Calculations on BaAsN [C2/m] with r²SCAN+rVV10 yield an interband ε2 at 3 eV of 3.8 and an interband ε2 at 5 eV of 4.4. With DFT-r2SCAN, we obtain for Sc4MgAgIn2 [R-3m] an interband ε2 at 3 eV of 9.3 and an interband ε2 at 5 eV of 7.8. With DFT-r2SCAN, we obtain for NbCuSi [P4/nmm] an interband ε2 at 3 eV of 20 and an interband ε2 at 5 eV of 8.9. With DFT-r2SCAN, we obtain for SrCu2SbAs [P4/nmm] an interband ε2 at 0.5 eV of 48, an interband ε2 at 0.75 eV of 39, an interband ε2 at 1 eV of 15, an interband ε2 at 1.25 eV of 6.5, an interband ε2 at 1.5 eV of 5.6 and an interband ε2 at 2 eV of 3.9. Calculations on YNi4Cu8 [I4/mmm] with DFT-r2SCAN yield an interband ε2 at 0.5 eV of 115, an interband ε2 at 0.75 eV of 60, an interband ε2 at 1 eV of 32, an interband ε2 at 1.25 eV of 26, an interband ε2 at 1.5 eV of 23 and an interband ε2 at 2 eV of 19. With DFT-r2SCAN, we obtain for LaMg2Al9 [R-3m] an interband ε2 at 3 eV of 13 and an interband ε2 at 5 eV of 3.3. Calculations on NiAuSe2 [R-3m] with DFT-r2SCAN yield an interband ε2 at 3 eV of 8.3 and an interband ε2 at 5 eV of 7.7. Calculations on CaSc2Pt2 [I4/mmm] with DFT-r2SCAN yield an interband ε2 at 3 eV of 6.1 and an interband ε2 at 5 eV of 7.8. With DFT-r2SCAN, we obtain for RuPd3In4 [P4/mmm] an interband ε2 at 0.5 eV of 47, an interband ε2 at 0.75 eV of 34, an interband ε2 at 1 eV of 29, an interband ε2 at 1.25 eV of 20, an interband ε2 at 1.5 eV of 16 and an interband ε2 at 2 eV of 10. Calculations on Ca3Pd3Ge [Cmcm] with DFT-r2SCAN yield an interband ε2 at 3 eV of 6.9 and an interband ε2 at 5 eV of 4.7. With DFT-r2SCAN, we obtain for Dy2OsB6 [Pbam] an interband ε2 at 0.5 eV of 15, an interband ε2 at 0.75 eV of 11, an interband ε2 at 1 eV of 10, an interband ε2 at 1.25 eV of 11, an interband ε2 at 1.5 eV of 13 and an interband ε2 at 2 eV of 14. With DFT-r2SCAN, we obtain for BaIr4Ge6 [I-42m] an interband ε2 at 3 eV of 18 and an interband ε2 at 5 eV of 10. Calculations on V4Mn2Fe3 [P-3m1] with DFT-r2SCAN yield an interband ε2 at 0.5 eV of 71, an interband ε2 at 0.75 eV of 57, an interband ε2 at 1 eV of 47, an interband ε2 at 1.25 eV of 34, an interband ε2 at 1.5 eV of 27 and an interband ε2 at 2 eV of 21. With DFT-r2SCAN, we obtain for La2Au6Ga [P-3m1] an interband ε2 at 0.5 eV of 111, an interband ε2 at 0.75 eV of 58, an interband ε2 at 1 eV of 39, an interband ε2 at 1.25 eV of 27, an interband ε2 at 1.5 eV of 23 and an interband ε2 at 2 eV of 19. With DFT-r2SCAN, we obtain for ScMn6Ge6 [P6/mmm] an interband ε2 at 0.5 eV of 57, an interband ε2 at 0.75 eV of 38, an interband ε2 at 1 eV of 33, an interband ε2 at 1.25 eV of 29, an interband ε2 at 1.5 eV of 30 and an interband ε2 at 2 eV of 23. With DFT-r2SCAN, we obtain for ZrPt6Zn5 [Cmmm] an interband ε2 at 0.5 eV of 38, an interband ε2 at 0.75 eV of 33, an interband ε2 at 1 eV of 29, an interband ε2 at 1.25 eV of 32, an interband ε2 at 1.5 eV of 23 and an interband ε2 at 2 eV of 23.